DFT results

orthorhombic Ca₂BiVO₆ (#36) by r2SCAN+rVV10 → unit-cell volume (Z = 4) 577.2 Å³
hexagonal Tl₃OsF₈ (#186) by r2SCAN → conventional cell volume (Z = 2) 428.4 Å³
tetragonal TbNiB₄ (#139) by PBE → volume of the unit cell (Z = 8) 485.3 Å³
tetragonal SrNiRhP₂ (#119) by r2SCAN → unit cell volume (Z = 2) 178.1 Å³